Calculated properties

Sc4Pt3Zn (space group R-3m) by DFT-r2SCAN (remark: metallic, and in good metals electrons carry most of the heat) => bulk over shear modulus 4.08, longitudinal sound speed 4.23 km/s, transverse sound speed 1.82 km/s, mean sound speed 2.05 km/s, Debye temperature 234 K, minimum lattice thermal conductivity 0.64 W/(m K)
CuBe2GaS4 (space group #121) by DFT-r2SCAN => bulk over shear modulus 1.78, longitudinal sound speed 6.77 km/s, transverse sound speed 3.84 km/s, mean sound speed 4.27 km/s, Debye temperature 500 K, minimum lattice thermal conductivity 1.2 W/(m K)
ScPd4Ga (space group #12) by DFT-r2SCAN (remark: metallic, and in good metals electrons carry most of the heat) => bulk over shear modulus 3.75, longitudinal sound speed 4.61 km/s, transverse sound speed 2.04 km/s, mean sound speed 2.31 km/s, Debye temperature 276 K, minimum lattice thermal conductivity 0.78 W/(m K)
MnAl5 (space group #51) by DFT-r2SCAN (remark: metallic, and in good metals electrons carry most of the heat) => bulk over shear modulus 1.73, longitudinal sound speed 6.65 km/s, transverse sound speed 3.80 km/s, mean sound speed 4.22 km/s, Debye temperature 506 K, minimum lattice thermal conductivity 1.3 W/(m K)
TiTa4Mo5 (space group #123) by DFT-r2SCAN (remark: metallic, and in good metals electrons carry most of the heat) => bulk over shear modulus 3.98, longitudinal sound speed 4.89 km/s, transverse sound speed 2.12 km/s, mean sound speed 2.40 km/s, Debye temperature 281 K, minimum lattice thermal conductivity 0.79 W/(m K)
HfCu3 (space group #59) by DFT-r2SCAN (remark: metallic, and in good metals electrons carry most of the heat) => bulk over shear modulus 3.46, longitudinal sound speed 4.40 km/s, transverse sound speed 2.01 km/s, mean sound speed 2.27 km/s, Debye temperature 281 K, minimum lattice thermal conductivity 0.81 W/(m K)
gold monosulfide (space group #12) by r2SCAN+rVV10 => bulk over shear modulus 2.32, longitudinal sound speed 2.57 km/s, transverse sound speed 1.35 km/s, mean sound speed 1.51 km/s, Debye temperature 162 K, minimum lattice thermal conductivity 0.38 W/(m K)
Ca5Ag2Cd (space group #140) by DFT-r2SCAN (remark: metallic, and in good metals electrons carry most of the heat) => bulk over shear modulus 2.15, longitudinal sound speed 3.70 km/s, transverse sound speed 1.98 km/s, mean sound speed 2.21 km/s, Debye temperature 211 K, minimum lattice thermal conductivity 0.44 W/(m K)
K2Al2O(OH)6 (space group Aea2) by DFT-r2SCAN => bulk over shear modulus 2.08, longitudinal sound speed 5.04 km/s, transverse sound speed 2.73 km/s, mean sound speed 3.04 km/s, Debye temperature 406 K, minimum lattice thermal conductivity 1.2 W/(m K)
bismuth oxysulphide (space group #58) by DFT-r2SCAN => bulk over shear modulus 1.90, longitudinal sound speed 3.31 km/s, transverse sound speed 1.84 km/s, mean sound speed 2.05 km/s, Debye temperature 233 K, minimum lattice thermal conductivity 0.57 W/(m K)
BaCaMg2Rh (space group #123) by DFT-r2SCAN (remark: metallic, and in good metals electrons carry most of the heat) => bulk over shear modulus 1.93, longitudinal sound speed 4.09 km/s, transverse sound speed 2.26 km/s, mean sound speed 2.52 km/s, Debye temperature 243 K, minimum lattice thermal conductivity 0.50 W/(m K)
Sr2RhAuIn4 (space group #38) by DFT-r2SCAN (remark: metallic, and in good metals electrons carry most of the heat) => bulk over shear modulus 2.03, longitudinal sound speed 3.36 km/s, transverse sound speed 1.83 km/s, mean sound speed 2.04 km/s, Debye temperature 208 K, minimum lattice thermal conductivity 0.46 W/(m K)